1. C4H11NO4 (P2_1, monoclinic): r2SCAN+rVV10 2p orbital population per N atom (occupied states) 4.0, mean energy of the filled nitrogen 2p states measured from the valence band edge -6.96 eV
2. TlCaAsCl6 (P312, trigonal): r2SCAN+rVV10 3p orbital population per Cl atom (occupied states) 5.5, mean energy of the filled chlorine 3p states measured from the valence band edge -2.38 eV
3. CuAgIn (Pnma, orthorhombic): r²SCAN 3d orbital population per Cu atom (occupied states) 9.8, copper 3d band centre (filled states only, Fermi level at zero) -3.33 eV, 4d orbital population per Ag atom (occupied states) 9.8, silver 4d band centre (filled states only, Fermi level at zero) -5.44 eV, 5s orbital population per In atom (occupied states) 1.3, indium 5s band centre (filled states only, Fermi level at zero) -6.16 eV
4. La4Mn5Si4O22 (C2/m, monoclinic): r2SCAN+U 5d orbital population per La atom (occupied states) 1.1, mean energy of the filled lanthanum 5d states measured from the valence band edge -4.42 eV, 4f orbital population per La atom (occupied states) 0.2, mean energy of the filled lanthanum 4f states measured from the valence band edge -3.41 eV, 3d orbital population per Mn atom (occupied states) 4.9, mean energy of the filled manganese 3d states measured from the valence band edge -4.02 eV
5. Sc4Pt3In (P4/mmm, tetragonal): r²SCAN 5p orbital population per In atom (occupied states) 2.7, indium 5p band centre (filled states only, Fermi level at zero) -2.73 eV
6. Mn12O5F19 (P1): r2SCAN+U 3d orbital population per Mn atom (occupied states) 5.0, manganese 3d band centre (filled states only, Fermi level at zero) -3.39 eV, 2p orbital population per O atom (occupied states) 5.1, oxygen 2p band centre (filled states only, Fermi level at zero) -3.64 eV, 2p orbital population per F atom (occupied states) 5.7, fluorine 2p band centre (filled states only, Fermi level at zero) -5.51 eV
7. Rb2TmBiS4 (P2/m): r2SCAN+rVV10 4p orbital population per Rb atom (occupied states) 6.0, mean energy of the filled rubidium 4p states measured from the valence band edge -10.56 eV, 5d orbital population per Tm atom (occupied states) 1.8, 6s orbital population per Bi atom (occupied states) 2.0, mean energy of the filled bismuth 6s states measured from the valence band edge -9.51 eV, 6p orbital population per Bi atom (occupied states) 2.1
8. Cs2SrPaSe4 (P2/m, monoclinic): r2SCAN+rVV10 5p orbital population per Cs atom (occupied states) 6.0, mean energy of the filled cesium 5p states measured from the valence band edge -9.54 eV, 6d orbital population per Pa atom (occupied states) 2.4, 5f orbital population per Pa atom (occupied states) 1.8, mean energy of the filled protactinium 5f states measured from the valence band edge -0.92 eV, 4p orbital population per Se atom (occupied states) 4.9